Calculated properties

Formula & Space group & System & Functional & Remark & Result \\
\hline
HfO2 covered by crystalline MoWC2 & - & - & r2SCAN with HSE06 band edges & a learned potential made the glass; doubtful & Schottky barrier Φ_p 3.839 eV \\
Y3Ga5O12 & Ia-3d & (110) surface, ending in half a plane of Ga over O, from the bulk band edges & HSE06 & - & CBM depth below vacuum 2.60 eV \\
tetragonal Ag2ZnSnS4 & No. 82 & - & HSE06 with spin-orbit coupling where it matters, at 300 K & - & conduction-band DOS effective mass from HSE06 0.19 mₑ \\
orthorhombic SO2 & No. 19 & at p = 4 GPa & PET-OMat-S+D3(BJ) (machine-learned potential) & - & minimum optical phonon frequency ω_min at the Γ point (imaginary modes negative) 73.57 cm⁻¹ \\
monoclinic CuTh2(PO4)3 & No. 15 & - & r2SCAN & - & upper limit of the phonon spectrum 1241 cm⁻¹; highest long-wavelength LO phonon frequency ω_LO 1241 cm⁻¹; phonon band centre 459 cm⁻¹; first-moment Debye temperature 880 K; largest gap in the phonon spectrum 223 cm⁻¹; ZPE 85.3 meV/atom \\
beta-PbO(201) surface & No. 57 & top layer Pb, then half a layer of O and Pb & r2SCAN+rVV10 & - & γ_surf 0.40 J/m^2 \\
monoclinic Sc6InBi2S3 & No. 12 & - & r2SCAN & - & atomic volume 21.5 A^3/atom \\
orthorhombic Sc6Rh5Sn & No. 71 & - & r2SCAN & - & DOS at the Fermi level 0.40 per eV per atom \\
trigonal Sr3Cu2RhO9 & No. 164 & - & r2SCAN & - & convex hull distance ΔE_hull 48 meV/atom; E_coh per atom 4.62 eV per atom; crystallographic density D_x 6.03 g/cm³ \\
cubic YZrRuIr & No. 216 & - & r2SCAN & - & interband ε_2 at 3 eV 12; interband ε_2 at 5 eV 12 \\
GaP (110) [F-43m]/LaN (100) [Fm-3m] & - & - & r2SCAN+rVV10 & - & work of separation W_sep 0.946 J/m^2; shortest film–substrate distance 1.98 Å; interface dipole potential step ΔV 2.31 eV \\
monoclinic TaOBrCl2 & No. 12 & - & r2SCAN+rVV10 shifted to the HSE06 gap & - & refractive index at 589 nm for light polarized at 41° to a 2.14; refractive index n along [010] at λ = 589 nm 2.17; refractive index at 589 nm at 15° to the c axis 2.31 \\